{"formula": "Fr2CuAgS3O", "sg": "Cm", "xc": "PBEsol", "remark": "doubtful: the cell and its end members may not have kept one structure", "alloy formation enthalpy from the Amm2 parent compounds Fr2CuAgO4 and Fr2CuAgS4 [meV atom⁻¹]": 22.24}